monoclinic NbMoS$_{4}$ (Pm) by rev-vdW-DF2 -> volume of the unit cell 110.2 Å³, number of atoms in the cell 6
La3GdO (Pm-3m) by DFT-r2SCAN -> unit cell volume (5 atoms) 141.1 Å³
aluminum chloride (AlCl3) (No. 12) by PET-OMAD-S+D3(BJ) (machine-learned potential) -> unit cell volume (16 atoms) 337.7 Å³
Nb2WRuN3 (Imm2) by DFT-PBEsol -> volume of the unit cell (Z = 2) 155.8 Å³
cubic LiZrRhSn (F$\bar{4}$3m) by MACE-MPA-0 (machine-learned potential) -> unit cell volume 267.9 Å³, number of atoms in the cell 16
Lu2In2SeS5 (Cm) by rev-vdW-DF2 -> unit cell volume 503.5 Å³, number of atoms in the cell 20
La2GeI2 (R-3m) by DFT (LDA) -> volume of the unit cell (hexagonal axes, Z = 3) 532.3 Å³, volume per atom 35.49 Å³
trigonal BaMg$_{2}$Bi$_{2}$ (P$\bar{3}$m1) by r2SCAN+rVV10 -> unit cell volume 168.7 Å³, number of formula units Z 1
Cs2NaCrF6 (Fm-3m) by r2SCAN+rVV10 -> cell volume (Z = 4) 637.8 Å³, volume per atom 15.95 Å³
orthorhombic BaCeO$_{3}$ (Pnma) by DFT-HSE06 -> conventional cell volume 338.2 Å³, number of formula units Z 4
Ca3TeSeS (P3m1) by r2SCAN+rVV10 -> cell volume (6 atoms) 160.0 Å³
monoclinic Cu$_{2}$CoO$_{3}$ (C2/m) by r2SCAN+U -> volume of the conventional unit cell 119.2 Å³, number of atoms in the cell 12
γ-CuBr (F-43m) by GFN1-xTB (tight binding) -> unit-cell volume (Z = 4) 196.0 Å³
Ba2CuGe2O7 (P-421m) by DFT-PBEsol -> unit cell volume (Z = 2) 387.5 Å³, volume per atom 16.14 Å³
cubic CsKPdH$_{6}$ (F$\bar{4}$3m) by DFT-PBEsol -> volume of the conventional unit cell (Z = 4) 625.8 Å³
hexagonal Ti$_{2}$GaN (P6$_{3}$/mmc) by r2SCAN+D3 -> cell volume 101.5 Å³, number of formula units Z 2
monoclinic KN$_{3}$ (C2/m) by r2SCAN+rVV10 -> conventional cell volume 126.9 Å³, number of formula units Z 2, volume per atom 15.86 Å³
rhombohedral In$_{2}$Ga$_{3}$Al$_{2}$N$_{7}$ (R3m) by PET-OMat-S (machine-learned potential) -> unit cell volume (hexagonal axes) 529.7 Å³, number of formula units Z 3
rhombohedral Au$_{3}$ZnSn$_{3}$ (R$\bar{3}$) by PET-OMAD-S (machine-learned potential) -> cell volume V (hexagonal axes, Z = 6) 928.5 Å³
L12 TiCo$_{3}$ (Pm$\bar{3}$m) by DFT-r2SCAN -> unit cell volume (4 atoms) 46.16 Å³
PtGeTe (Pca21) by DFT-r2SCAN -> conventional cell volume 250.4 Å³, number of formula units Z 4
rock-salt CsF (Fm-3m) by r2SCAN+rVV10 -> cell volume 210.5 Å³, number of atoms in the cell 8
CsCl-type VFe by DFT-PBE -> conventional cell volume 24.10 Å³, number of formula units Z 1
cubic CeN (Fm$\bar{3}$m) by revPBE -> cell volume V 131.1 Å³, number of atoms in the cell 8
monoclinic Nb$_{2}$WSe$_{4}$S$_{2}$ (Cm) by rVV10 -> volume of the unit cell (Z = 2) 390.6 Å³
Cu3AsS4 (Pc) by DFT (LDA) -> cell volume 273.1 Å³, number of atoms in the cell 16, volume per atom 17.07 Å³
tetragonal LaTaO$_{4}$ (I4$_{1}$/amd) by DFT-r2SCAN -> cell volume V (Z = 4) 397.2 Å³
hexagonal WMoSe$_{4}$ (P$\bar{6}$m2) by rev-vdW-DF2 -> conventional cell volume 123.5 Å³, number of formula units Z 1, volume per atom 20.59 Å³
zinc-blende BeS by BLYP -> unit-cell volume 119.8 Å³, number of atoms in the cell 8, volume per atom 14.97 Å³
cubic BaSrFeSbO$_{6}$ (F$\bar{4}$3m) by mBEEF -> unit cell volume 521.8 Å³, number of formula units Z 4, volume per atom 13.04 Å³
tetragonal ordered In$_{0.5}$Al$_{0.5}$Bi (I$\bar{4}$2d) by r2SCAN+SOC -> cell volume V (16 atoms) 567.3 Å³, volume per atom 35.46 Å³
monoclinic YGaSe$_{2}$ (Pm) by DFT-r2SCAN -> unit cell volume (Z = 1) 89.22 Å³